Simulation summary

compound; symmetry; method; result
C6H9BrINO; P21/c; r²SCAN+rVV10; "average C Bader charge 0.00 e; average H Bader charge 0.33 e; average O Bader charge -1.23 e; average N Bader charge -1.21 e; average I Bader charge 0.14 e; average Br Bader charge -0.71 e"
La2O2(CO3); Cmcm; DFT-r2SCAN; "average La Bader charge 2.18 e; average C Bader charge 2.36 e; average O Bader charge -1.35 e"
Sr3GeS4; Pmn21; r²SCAN+rVV10; "average Sr Bader charge 1.53 e; average Ge Bader charge 0.82 e; average S Bader charge -1.35 e"
La₆RhIr; P-31c; DFT-r2SCAN; "average La Bader charge 0.74 e; average Rh Bader charge -2.10 e; average Ir Bader charge -2.36 e"
Ti₃Al; Pm-3n; DFT-r2SCAN; "average Ti Bader charge 0.51 e; average Al Bader charge -1.53 e"
Zr₂TiNi₂Pd₂As₄; Pm; DFT-r2SCAN; "average Zr Bader charge 1.64 e; average Ti Bader charge 1.49 e; average Ni Bader charge -0.20 e; average Pd Bader charge -0.45 e; average As Bader charge -0.87 e"
Cu₂AsF₆; C2/c; r²SCAN+U+rVV10; "average Cu Bader charge 1.14 e; average As Bader charge 2.06 e; average F Bader charge -0.72 e"
C₁₀H₁₀Br₄Cl₂N₂O₂U; P-1; r²SCAN+rVV10; average Cl Bader charge -0.17 e